DFT results

Within optB88-vdW, Ga2IrSc (Cmcm, orthorhombic) (at 4.5 GPa) is found to have a calculated E_gap of 0.00 eV.